| Crystal | Symmetry | Case | Method | Result |
|---|---|---|---|---|
| C13H15NO3 | P-1, #2 | - | r2SCAN+rVV10 shifted to the HSE06 gap | photon energy hν at the 1 per micron onset of direct absorption 4.24 eV; calculated optical absorption onset relative to E_g 0.05 eV; photon energy hν at the 10 per micron onset of direct absorption 4.30 eV; α_direct at λ = 589 nm 0.00 per μm; η_max of an ideal 0.5 μm thick solar cell (direct transitions only) 0.0 % |
| Cu6ZrWS8 | F-43m, #216 | T = 300 K | DFT-r2SCAN | wavenumber below which modes carry 50% of the heat in a polycrystal with 100 nm grains 46 cm-1; wavenumber below which modes carry 90% of the heat in a polycrystal with 100 nm grains 68 cm-1 |
| KLi3Cu4F12 | C2/m, #12 | - | DFT-r2SCAN | shortest Cu–F distance 1.87 angstrom; shortest Li–F distance 1.95 angstrom; shortest K–F distance 2.69 angstrom |
| Hf6C5O | C2/m | (10-1) surface, ending in Hf6C5O over Hf6C5O | DFT-r2SCAN | surface energy γ 1.81 J m⁻² |
| Ba2Ni2Ga | R-3m | - | r2SCAN+rVV10 | out-of-plane distance between a layer's outermost nuclei 5.00 angstrom; relaxation strain of the exfoliated layer 0.5 %; basal spacing of the crystal 9.18 angstrom; shortest distance between atoms in adjacent layers 4.03 angstrom |
| Ti3V3C | Fd-3m, #227 | - | DFT-r2SCAN | calculated energy band gap 0.00 eV |
| TiAl(101)/HfO2(001) (tetragonal zirconia type) interface | - | - | r2SCAN+rVV10 | interfacial distance 1.20 angstrom |
| BaNi6B4 | P-3m1 | - | DFT-r2SCAN | lightness (L*) 74; redness (a*) -1; yellowness (b*) 6; chroma in the CIE L*a*b* colour space 6 |